First-principles data

BiScTe₃ in R3m, Te-on-Bi antisite (Te_{Bi}), in the growth that favours it most; r2SCAN+rVV10 with HSE06 band edges (remark: further charges may be stable); formation energy E_f of the defect with charge +1 for a Fermi level at the top of the valence band: 0.45 eV; formation energy E_f of the defect with charge 0 for a Fermi level at the top of the valence band: 0.83 eV; formation energy E_f of the defect with charge -1 for a Fermi level at the top of the valence band: 1.40 eV; formation energy E_f of the defect with charge -2 for a Fermi level at the top of the valence band: 2.05 eV; formation energy E_f of the defect with charge -3 for a Fermi level at the top of the valence band: 2.61 eV
Ca₂Pt₃O₈ in R3̄m, Ca-on-Pt antisite (Ca_{Pt}), in equilibrium with the phases into which the crystal would decompose; r2SCAN with HSE06 band edges (remark: further charges may be stable); formation energy E_f of the defect with charge -1 for a Fermi level at the top of the valence band: 3.00 eV; formation energy E_f of the defect with charge -2 for a Fermi level at the top of the valence band: 4.51 eV
Cd₄SeS₃ in Pmn2₁, Fe substituting for Cd (Fe_{Cd}), site 4b at 0.24 0.66 0.98, in the growth that favours it most; r2SCAN+rVV10 with HSE06 band edges; formation energy E_f of the defect with charge +1 for a Fermi level at the top of the valence band: -0.74 eV; formation energy E_f of the defect with charge 0 for a Fermi level at the top of the valence band: 0.34 eV; formation energy E_f of the defect with charge -1 for a Fermi level at the top of the valence band: 3.07 eV
stibioclaudetite (SbAsO₃), Sn substituting for Sb (Sn_{Sb}), in the growth that favours it most; r2SCAN+rVV10 with HSE06 band edges; formation energy E_f of the defect with charge 0 for a Fermi level at the top of the valence band: 1.97 eV; formation energy E_f of the defect with charge -1 for a Fermi level at the top of the valence band: 3.62 eV
TbBi₂O₄Br in P4/mmm, O-on-Br antisite (O_{Br}), in the growth that favours it most; r2SCAN with HSE06 band edges (remark: further charges may be stable); formation energy E_f of the defect with charge +1 for a Fermi level at the top of the valence band: 0.95 eV; formation energy E_f of the defect with charge -1 for a Fermi level at the top of the valence band: 2.60 eV
Sr5Ga6O14 in P21/c, N on O's site, site 4e at 0.34 0.24 0.64, in the growth that favours it most; r2SCAN with HSE06 band edges; formation energy E_f of the defect with charge +3 for a Fermi level at the top of the valence band: -0.74 eV; formation energy E_f of the defect with charge 0 for a Fermi level at the top of the valence band: 2.11 eV; formation energy E_f of the defect with charge -1 for a Fermi level at the top of the valence band: 4.69 eV
AgMgAsO₄ in I4̄, Mo substituting for As (Mo_{As}), in equilibrium with the phases into which the crystal would decompose; r2SCAN with HSE06 band edges (remark: further charges may be stable); formation energy E_f of the defect with charge +1 for a Fermi level at the top of the valence band: -1.00 eV
SrCaSi in Pnma, Cr substituting for Ca (Cr_{Ca}), in the growth that favours it most; r2SCAN with HSE06 band edges; formation energy E_f of the defect with charge +2 for a Fermi level at the top of the valence band: 0.94 eV; formation energy E_f of the defect with charge +1 for a Fermi level at the top of the valence band: 0.98 eV; formation energy E_f of the defect with charge 0 for a Fermi level at the top of the valence band: 1.25 eV; formation energy E_f of the defect with charge -1 for a Fermi level at the top of the valence band: 1.71 eV